| formula | symmetry | case | functional | result |
|---|---|---|---|---|
| VNiSi | P3m1 | Ge substituting for Si (next to 4 Ni), 1 in 12 | DFT-PBEsol | substitution energy 0.47 eV |
| C1 Si1 Sn6 | P3m1, no. 156 | +1.5% biaxial strain in the (0001) plane | DFT-HSE06 | theoretical energy band gap 0.00 eV |